First-principles data

We ran PBEsol with the coupling to phonons on Ti4N5 (I4/m) and found that its electronic specific heat coefficient γ is 7.00 mJ/(mol K²).